formula  symmetry  functional  remark  result
Ba4CuMnSi6  Fmm2  LDA  not the ground state; doubtful: it includes the strain energy of another functional's geometry  energy of formation -0.34 eV per atom
AuCLa3  P21/m  r²SCAN  -  volume 27.6 Å³ per atom
Cu2O6Sm3  I4/mmm  r²SCAN  -  volume 12.9 Å³ per atom
CoCuS4  P21/c  HSE  -  sizes of the largest moments within atomic spheres (Co) 0.87 μB; sizes of the largest moments within atomic spheres (Cu) 0.15 μB